Calculated properties

Q: What does DFT-r2SCAN give for Na2Au8InAl7 in C2?
A: The mass density is 8.44 g/cm3, the formation energy with respect to competing phases is 30 meV atom⁻¹, the cohesive energy per atom is 3.60 eV atom⁻¹ and the total density of states (TDOS) at E_F is 0.20 per eV per atom.

Task: estimate the r2SCAN+rVV10 result for vanadium dioxyfluoride (VO2F) in Cc, monoclinic.
Answer: mass density 3.62 g/cm3 and cohesive energy per atom 5.55 eV atom⁻¹

Q: What does DFT-r2SCAN give for RbTaB2O6 in Pmn21?
A: The mass density is 4.56 g/cm3, the formation energy with respect to competing phases is -8 meV atom⁻¹ and the cohesive energy per atom is 6.59 eV atom⁻¹.

Task: estimate the r2SCAN+rVV10 result for BaCaGe in Pnma.
Answer: mass density 4.22 g/cm3, formation energy with respect to competing phases -36 meV atom⁻¹ and cohesive energy per atom 3.57 eV atom⁻¹